compound; space group; case; functional; result
suolunite (Ca2Si2O5(OH)2·H2O); Fdd2, orthorhombic; at 300 K; r2SCAN; upper cut-off frequency enclosing 90% of the integrated spectral thermal conductivity κ(ω) 238 cm⁻¹
trigonal ordered W0.5Mo0.5Te1.5Se0.5; P3m1, trigonal; at 600 K; r²SCAN+rVV10; "upper cut-off frequency enclosing 50% of the integrated spectral thermal conductivity κ(ω) 55 cm⁻¹; upper cut-off frequency enclosing 90% of the integrated spectral thermal conductivity κ(ω) 94 cm⁻¹"
trigonal BaB12H12; P31c, trigonal; at 600 K; r2SCAN; "upper cut-off frequency enclosing 50% of the integrated spectral thermal conductivity κ(ω) 43 cm⁻¹; upper cut-off frequency enclosing 90% of the integrated spectral thermal conductivity κ(ω) 74 cm⁻¹"
scheelite ThGeO4; -; at 600 K; r2SCAN; "upper cut-off frequency enclosing 50% of the integrated spectral thermal conductivity κ(ω) 57 cm⁻¹; upper cut-off frequency enclosing 90% of the integrated spectral thermal conductivity κ(ω) 277 cm⁻¹"
monoclinic ZnNbO3F; C2/m, monoclinic; at 600 K; r2SCAN; "upper cut-off frequency enclosing 50% of the integrated spectral thermal conductivity κ(ω) 66 cm⁻¹; upper cut-off frequency enclosing 90% of the integrated spectral thermal conductivity κ(ω) 452 cm⁻¹"
rhombohedral MnSc2ZrS6; R3, rhombohedral; at 600 K; r2SCAN; "upper cut-off frequency enclosing 50% of the integrated spectral thermal conductivity κ(ω) 51 cm⁻¹; upper cut-off frequency enclosing 90% of the integrated spectral thermal conductivity κ(ω) 144 cm⁻¹"
orthorhombic Ca5Sn2P6; Pbam, orthorhombic; at 600 K; r2SCAN; "upper cut-off frequency enclosing 50% of the integrated spectral thermal conductivity κ(ω) 52 cm⁻¹; upper cut-off frequency enclosing 90% of the integrated spectral thermal conductivity κ(ω) 146 cm⁻¹"
monoclinic NbO2; P21/c, monoclinic; at 600 K; r2SCAN; "upper cut-off frequency enclosing 50% of the integrated spectral thermal conductivity κ(ω) 90 cm⁻¹; upper cut-off frequency enclosing 90% of the integrated spectral thermal conductivity κ(ω) 278 cm⁻¹"
orthorhombic BaSrMgSb2; Cmc21, orthorhombic; at 300 K; r²SCAN+rVV10; "upper cut-off frequency enclosing 50% of the integrated spectral thermal conductivity κ(ω) 36 cm⁻¹; upper cut-off frequency enclosing 90% of the integrated spectral thermal conductivity κ(ω) 87 cm⁻¹"
monoclinic KPrSiSe4; P21, monoclinic; at 300 K; r²SCAN+rVV10; "upper cut-off frequency enclosing 50% of the integrated spectral thermal conductivity κ(ω) 27 cm⁻¹; upper cut-off frequency enclosing 90% of the integrated spectral thermal conductivity κ(ω) 127 cm⁻¹"
SnP2O7; P-1; at 600 K; r2SCAN; "upper cut-off frequency enclosing 50% of the integrated spectral thermal conductivity κ(ω) 68 cm⁻¹; upper cut-off frequency enclosing 90% of the integrated spectral thermal conductivity κ(ω) 368 cm⁻¹"
monoclinic FeTaTe3; P21/m, monoclinic; at 300 K; r²SCAN+rVV10; "upper cut-off frequency enclosing 50% of the integrated spectral thermal conductivity κ(ω) 35 cm⁻¹; upper cut-off frequency enclosing 90% of the integrated spectral thermal conductivity κ(ω) 74 cm⁻¹"
orthorhombic CuBSe2; Pna21, orthorhombic; at 300 K; r2SCAN; "upper cut-off frequency enclosing 50% of the integrated spectral thermal conductivity κ(ω) 41 cm⁻¹; upper cut-off frequency enclosing 90% of the integrated spectral thermal conductivity κ(ω) 81 cm⁻¹"
orthorhombic BaTm2O4; Pnma, orthorhombic; at 600 K; r2SCAN; "upper cut-off frequency enclosing 50% of the integrated spectral thermal conductivity κ(ω) 58 cm⁻¹; upper cut-off frequency enclosing 90% of the integrated spectral thermal conductivity κ(ω) 138 cm⁻¹"
hexagonal Ti3GaC2; P63/mmc, hexagonal; at 300 K; r2SCAN; "upper cut-off frequency enclosing 50% of the integrated spectral thermal conductivity κ(ω) 123 cm⁻¹; upper cut-off frequency enclosing 90% of the integrated spectral thermal conductivity κ(ω) 263 cm⁻¹"
orthorhombic BaLaAgTe2Se; Cmcm, orthorhombic; at 300 K; r²SCAN+rVV10; "upper cut-off frequency enclosing 50% of the integrated spectral thermal conductivity κ(ω) 33 cm⁻¹; upper cut-off frequency enclosing 90% of the integrated spectral thermal conductivity κ(ω) 81 cm⁻¹"
rhombohedral CaV(CO3)2; R-3, rhombohedral; at 300 K; r²SCAN+U; "upper cut-off frequency enclosing 50% of the integrated spectral thermal conductivity κ(ω) 84 cm⁻¹; upper cut-off frequency enclosing 90% of the integrated spectral thermal conductivity κ(ω) 202 cm⁻¹"
NiInCr4S8; F-43m; at 600 K; r2SCAN; "upper cut-off frequency enclosing 50% of the integrated spectral thermal conductivity κ(ω) 53 cm⁻¹; upper cut-off frequency enclosing 90% of the integrated spectral thermal conductivity κ(ω) 157 cm⁻¹"
monoclinic CsRbWS4; P21/m, monoclinic; at 300 K; r²SCAN+rVV10; "upper cut-off frequency enclosing 50% of the integrated spectral thermal conductivity κ(ω) 23 cm⁻¹; upper cut-off frequency enclosing 90% of the integrated spectral thermal conductivity κ(ω) 55 cm⁻¹"
orthorhombic ordered InSn0.5Si0.5P2; Fmm2, orthorhombic; at 300 K; r2SCAN; "upper cut-off frequency enclosing 50% of the integrated spectral thermal conductivity κ(ω) 38 cm⁻¹; upper cut-off frequency enclosing 90% of the integrated spectral thermal conductivity κ(ω) 80 cm⁻¹"
AgSn2As3; Cc; at 300 K; r²SCAN+rVV10; "upper cut-off frequency enclosing 50% of the integrated spectral thermal conductivity κ(ω) 25 cm⁻¹; upper cut-off frequency enclosing 90% of the integrated spectral thermal conductivity κ(ω) 77 cm⁻¹"
Ba3CeZrS6; R-3c; at 300 K; r²SCAN+rVV10; "upper cut-off frequency enclosing 50% of the integrated spectral thermal conductivity κ(ω) 37 cm⁻¹; upper cut-off frequency enclosing 90% of the integrated spectral thermal conductivity κ(ω) 120 cm⁻¹"
tetragonal Ba2HfTe2S2; I4/mmm, tetragonal; at 300 K; r²SCAN+rVV10; "upper cut-off frequency enclosing 50% of the integrated spectral thermal conductivity κ(ω) 44 cm⁻¹; upper cut-off frequency enclosing 90% of the integrated spectral thermal conductivity κ(ω) 133 cm⁻¹"
SrYScTe4; P2/m; at 600 K; r²SCAN+rVV10; "upper cut-off frequency enclosing 50% of the integrated spectral thermal conductivity κ(ω) 45 cm⁻¹; upper cut-off frequency enclosing 90% of the integrated spectral thermal conductivity κ(ω) 106 cm⁻¹"